Computed values

Q: What does r²SCAN give for Ir₂CuZn [P4mm, no. 99] ([100] axis strained uniaxially by +0.75%)?
A: The DOS within ~0.2 eV of EF is 0.713 states/eV per atom, the average vF is 3.696 10⁵ m/s, the E_strain is 0.679 meV per atom and the uniaxial stress (tension positive) is 1.914 GPa.

Q: What does LDA give for PtAg₇ [Fm3̄m, no. 225]?
A: The DOS within ~0.2 eV of EF is 0.240 states/eV per atom.

Q: What does r²SCAN give for Hf₃Fe [P4/mmm, no. 123]?
A: The DOS within ~0.2 eV of EF is 0.964 states/eV per atom, the average vF is 3.174 10⁵ m/s, the spin polarisation of the electronic states near the Fermi level is 0.22 %, the max. atomic spin moment ms is 1.404 μ_B and the energy per atom referenced to the Cmcm structure is -8.47 meV per atom.

Q: What does mBEEF give for HfTa₃C₃Si [R3m, no. 160]?
A: The DOS within ~0.2 eV of EF is 0.451 states/eV per atom.

Task: estimate the r2SCAN+D3(BJ)-ATM result for the (11-20) surface of MgCu2In [P63/mmc] (10.9 Å film) (remark: doubtful).
Answer: DOS within ~0.2 eV of EF 0.392 states/eV per atom

Q: What does SCAN give for ScAu [Pm3̄m, no. 221]?
A: The DOS within ~0.2 eV of EF is 0.559 states/eV per atom and the average vF is 6.734 10⁵ m/s.

Q: What does PBEsol+D3(BJ)+SOC give for LaZn₃Al [I4mm, no. 107]?
A: The DOS within ~0.2 eV of EF is 0.449 states/eV per atom.

Task: estimate the HSEsol result for MoAu₃ [R3̄m, no. 166] (remark: doubtful).
Answer: DOS within ~0.2 eV of EF 0.539 states/eV per atom